Computed values

According to r2SCAN, harmonic, at constant volume, HgCd3As2I3 [Pa-3] (element: Hg) has a harmonic vibrational heat capacity at 298 K calculated with r2SCAN of 218.7 J/(mol K). At the r2SCAN+rVV10 level, La₆P₅Te [C2/m, No. 12] shows an E above hull of 4 meV per atom, a cohesive energy (E_coh) of 5.66 eV per atom, an electronic density of states at the Fermi level N(E_F) of 0.21 per eV per atom, an unrenormalized Sommerfeld coefficient γ_0 of 5.9 mJ/(mol K²), a mass density of 5.40 g/cc and a formation energy E_f calculated with spin–orbit coupling (SOC) of -1.857 eV per atom. At the r2SCAN+rVV10 level, amorphous Si77Zn23 oxide (remark: a learned potential made the glass; the cells have voids) shows a S_vib(300 K) of 1.94 k_B per atom and a zero-point energy per atom of 96.7 meV per atom. At the PBEsol+DMFT level, MoPtS₆Sn [P3m1, No. 156] shows a γ_el of 6.939 mJ/(mol K²).